When Mg3H2Cl4 [I4/mmm] is calculated with GGA-PBEsol, the unit-cell volume is 386.9 Å³ and the number of atoms in the cell is 18.

When hexagonal TaC₂ [P6/mmm, hexagonal] is calculated with PET-OMAD-S (machine-learned potential), the unit cell volume is 26.54 Å³ and the number of formula units Z is 1.

We ran GGA-PBEsol on Al3Ag [Pm-3m] and found that its unit cell volume is 65.65 Å³ and its number of atoms in the cell is 4.

When monoclinic Sr₂NbMoO₆ [P2₁/c, monoclinic] is calculated with r²SCAN, the cell volume (Z = 2) is 258.4 Å³.

When Nb4Au3 [P6/mmm] is calculated with GGA-PBEsol, the unit cell volume (Z = 1) is 122.1 Å³.

We ran WC on Hg5S3Se2 [R-3m] and found that its unit cell volume (hexagonal axes, 30 atoms) is 651.6 Å³.

We ran optB86b-vdW on D019 MoIr₃ and found that its unit cell volume is 116.1 Å³ and its number of formula units Z is 2.

We ran rVV10 on monoclinic SbBN₂ [Cm, monoclinic] and found that its unit cell volume is 421.7 Å³ and its number of atoms in the cell is 32.

We ran r²SCAN on TaW3 [Cmcm] and found that its cell volume V (16 atoms) is 261.0 Å³ and its volume per atom is 16.31 Å³.

When Heusler Co₂VGa is calculated with MS2, the cell volume is 186.4 Å³ and the number of formula units Z is 4.

We ran r2SCAN+D3(BJ) on trigonal HfTi₂S₄Se₂ [P3̄m1, trigonal] and found that its unit-cell volume (9 atoms) is 189.8 Å³.

When trigonal MnPtI₆ [P3̄1m, trigonal] is calculated with r2SCAN+U+rVV10, the cell volume V (Z = 1) is 291.3 Å³ and the volume per atom is 36.41 Å³.

We ran GGA-PBEsol on ZrTiN2 [C2/m] and found that its unit cell volume is 170.4 Å³, its number of atoms in the cell is 16 and its volume per atom is 10.65 Å³.

We ran r²SCAN on hexagonal GdHfB₄ [P6/mmm, hexagonal] and found that its unit cell volume (Z = 1) is 66.36 Å³.

When hexagonal KLuTe₂ [P6₃/mmc, hexagonal] is calculated with r²SCAN, the unit cell volume is 276.4 Å³, the number of formula units Z is 2 and the volume per atom is 34.55 Å³.

We ran MACE-MPA-0 (machine-learned potential) on triclinic Cs₂CdGeSO₃ [P1, triclinic] and found that its unit-cell volume is 188.4 Å³ and its number of formula units Z is 1.

When tetragonal RuV₂O₆ [P4₂/mnm, tetragonal] is calculated with r2SCAN+U, the unit cell volume is 182.0 Å³ and the number of formula units Z is 2.

When tetragonal NbCo₂Ga [I4/mmm, tetragonal] is calculated with r²SCAN, the unit cell volume is 103.9 Å³ and the number of formula units Z is 2.

We ran r2SCAN+rVV10 on Sc2Te5O13 [P-1] and found that its unit-cell volume (Z = 2) is 559.6 Å³.

We ran r²SCAN on Mo10Si5P [I422] and found that its volume of the conventional unit cell (Z = 2) is 451.8 Å³.

When orthorhombic Rb₂MnO₃ [Cmcm, orthorhombic] is calculated with r2SCAN+U, the volume of the conventional unit cell (24 atoms) is 402.7 Å³.

We ran r2SCAN+D3(BJ)-ATM on Sr4N2HCl [R-3m] and found that its unit cell volume (hexagonal axes) is 506.4 Å³ and its number of atoms in the cell is 24.

When bcc elemental tantalum is calculated with AM05+SOC, the conventional cell volume is 35.18 Å³ and the number of atoms in the cell is 2.

We ran r²SCAN on cubic Ti₆AuBi [Pm3̄, cubic] and found that its unit-cell volume (Z = 1) is 139.2 Å³ and its volume per atom is 17.40 Å³.

We ran rev-vdW-DF2 on rhombohedral CrSnTe₃ [R3̄, rhombohedral] and found that its unit cell volume (hexagonal axes, Z = 6) is 883.9 Å³.

When rhombohedral Ta₃Nb₂C₅ [R3̄m, rhombohedral] is calculated with GGA-PBE, the cell volume (hexagonal axes) is 337.6 Å³ and the number of formula units Z is 3.

When MgZn3Se4 [Cm] is calculated with GGA-PBE, the volume of the conventional unit cell (16 atoms) is 390.0 Å³.

We ran GGA-PBEsol on Pt12AlSi3 [P4/mmm] and found that its unit cell volume is 231.5 Å³ and its number of formula units Z is 1.

When cubic TmPt₄In [F4̄3m, cubic] is calculated with r²SCAN, the volume of the unit cell (24 atoms) is 431.0 Å³ and the volume per atom is 17.96 Å³.

When In2AlSb3 [I-4m2] is calculated with PET-OMat-S (machine-learned potential), the unit cell volume (12 atoms) is 411.4 Å³.

When monoclinic YBiIn₂O₆ [P2₁/m, monoclinic] is calculated with r2SCAN+rVV10, the unit cell volume is 263.8 Å³ and the number of formula units Z is 2.

When CsMnAs [P4/nmm] is calculated with r2SCAN+rVV10, the unit cell volume is 169.1 Å³ and the number of formula units Z is 2.